Computed values

We ran DFT-r2SCAN on wurtzite MgSe (space group P63mc) and found that its volume of the conventional unit cell is 105.2 Å³ and its number of atoms in the cell is 4.

We ran DFT-PBEsol on Ru₃Nb₂Ti (space group P4/mmm) and found that its volume of the conventional unit cell (Z = 1) is 89.86 Å³.

We ran r2SCAN+rVV10 on Rb8Cu3Pd9S16 (space group Cm) and found that its volume of the conventional unit cell (Z = 2) is 1716 Å³.

When Zn₄Rh₄Ba₃ (space group I-43m) is calculated with DFT-r2SCAN, the volume of the conventional unit cell (Z = 2) is 489.9 Å³ and the volume per atom is 22.27 Å³.

When Hg6SSe4Te (space group P3m1) is calculated with Stillinger-Weber (force field), the volume of the conventional unit cell is 341.1 Å³ and the number of formula units Z is 1.

We ran LAK on MgScS2I (space group I-4m2) and found that its volume of the conventional unit cell is 273.9 Å³ and its number of atoms in the cell is 10.

We ran PBE0 on V6O13 (space group C2/m) and found that its volume of the conventional unit cell (38 atoms) is 432.1 Å³.

We ran DFT-r2SCAN on SnMn₃Nb₂ (space group R-3m) and found that its volume of the conventional unit cell (hexagonal axes) is 282.9 Å³ and its number of formula units Z is 3.

We ran DFT-PBEsol on Ta₃Al₃N₈ (space group Pm) and found that its volume of the conventional unit cell is 185.8 Å³ and its number of formula units Z is 1.

We ran DFT-r2SCAN on LaBiTe (space group P4/nmm) and found that its volume of the conventional unit cell (6 atoms) is 198.3 Å³ and its volume per atom is 33.05 Å³.

We ran DFT-r2SCAN on Ga₅MnZr (space group P4/mmm) and found that its volume of the conventional unit cell (Z = 1) is 116.3 Å³.

We ran DFT-r2SCAN on GaAl6P7 (space group Cm) and found that its volume of the conventional unit cell (Z = 2) is 574.5 Å³ and its volume per atom is 20.52 Å³.

We ran r2SCAN+rVV10 on In₂GeS (space group Cmcm) and found that its volume of the conventional unit cell is 426.2 Å³, its number of atoms in the cell is 16 and its volume per atom is 26.64 Å³.

When cubic CaZrO3 (space group Pm-3m) is calculated with SevenNet-l3i5+D3(BJ) (machine-learned potential), the volume of the conventional unit cell is 71.00 Å³ and the number of atoms in the cell is 5.

When Mn₂Nd₂Ca₂O₉ (space group P2₁/c) is calculated with DFT-HSE06, the volume of the conventional unit cell (Z = 4) is 713.4 Å³.

When ZrI₃ (space group Pmmn) is calculated with DFT-r2SCAN, the volume of the conventional unit cell (Z = 4) is 668.0 Å³ and the volume per atom is 41.75 Å³.

When AlIn₂AsSe₃ (space group Cm) is calculated with r2SCAN+rVV10, the volume of the conventional unit cell (Z = 2) is 380.9 Å³ and the volume per atom is 27.21 Å³.

We ran rev-vdW-DF2 on B₄N₂PSb (space group R3m) and found that its volume of the conventional unit cell (hexagonal axes) is 255.3 Å³ and its number of formula units Z is 3.

We ran DFT-PBE on Ge₃Si₅ (space group R3m) and found that its volume of the conventional unit cell (hexagonal axes) is 517.6 Å³ and its number of formula units Z is 3.

We ran DFT-r2SCAN on GaCuHf (space group F-43m) and found that its volume of the conventional unit cell (Z = 4) is 206.8 Å³ and its volume per atom is 17.23 Å³.

We ran DFT-PBEsol on SnHgCdSiP₄ (space group Ama2) and found that its volume of the conventional unit cell is 737.6 Å³ and its number of formula units Z is 4.

When CdTi (space group P4/nmm) is calculated with PET-OMat-S (machine-learned potential), the volume of the conventional unit cell is 77.39 Å³, the number of atoms in the cell is 4 and the volume per atom is 19.35 Å³.

When Al₅Sr₅Ge (space group P-6m2) is calculated with r2SCAN+rVV10, the volume of the conventional unit cell (Z = 1) is 304.9 Å³ and the volume per atom is 27.72 Å³.

We ran DFT-r2SCAN on TaSc₃O (space group Pm-3m) and found that its volume of the conventional unit cell (5 atoms) is 86.34 Å³.